First-principles data

Ti2WNi (Fm-3m), +0.5% uniaxial strain along [001] / LDA (VWN) / calculated band gap 0.00 eV
Cl5 Co1 Cs1 Rb2 (#140) / r²SCAN+U+rVV10 / hole mass (in the ab plane) 11 m_e / hole mass (along c) 4.9 m_e
Cl3 Fr2 Tl1 (#167) / r²SCAN+rVV10 / mean Bader charge (Fr) 0.86 e / mean Bader charge (Tl) 0.73 e / mean Bader charge (Cl) -0.82 e
Ba1 Pd1 Si1 Sn2 (#107) / r²SCAN / formation energy -0.59 eV/atom
Mg2 Pd5 Si1 (#55) / r²SCAN / reflectance (450 nm) 58 % / reflectance (550 nm) 61 % / reflectance (633 nm) 67 % / reflectance (650 nm) 68 %
Cs1 Se3 Te1 (#14), I_Se defect, site multiplicity 4, Wyckoff letter e, coordinates 0.35 0.01 0.71 / r²SCAN+rVV10 with HSE06 band edges / transition level above valence band (+1/-1) 0.42 eV / transition level below conduction band (+1/-1) 0.89 eV
SmAsO4 (I41/amd) / r²SCAN / bulk over shear modulus 2.61 / longitudinal sound speed 5.94 km/s / transverse sound speed 2.99 km/s / mean sound speed 3.36 km/s / Debye temperature 417 K / minimum lattice thermal conductivity 1.2 W/(m K)
Ga4 Mg1 Yb1 (#187) / PBEsol + spin-orbit coupling / phonon energy below which half of the resistivity at 77 K lies 12 meV
iridium(100) (Fm-3m)/zinc oxide (11-20) (P63mc) interface / r²SCAN+rVV10 (remark: this method failed a lab check: work of separation) / work of separation 2.12 J/m²
Cu2 O4 Sc1 (#88) / r²SCAN (remark: without LO-TO splitting) / highest zone-center phonon 680 cm-1
Bi6 Rh7 Y4 (#229) / r²SCAN (remark: metallic, and in good metals electrons carry most of the heat) / bulk over shear modulus 2.36 / longitudinal sound speed 4.12 km/s / transverse sound speed 2.14 km/s / mean sound speed 2.40 km/s / Debye temperature 259 K / minimum lattice thermal conductivity 0.62 W/(m K)
Fe3PtNi2 (P4/mmm), (110) surface, 5.5 Å film / HSEsol (remark: doubtful) / spin polarisation near the Fermi level -47.88 %